Calculated properties

r2SCAN+rVV10 gives Cu2Ba5S6 (space group No. 55) a formation energy per atom of -1.8 eV atom⁻¹. DFT-r2SCAN predicts that Zn2Rh2CoFeTa2 (space group No. 115) has a formation energy per atom of -0.4 eV atom⁻¹.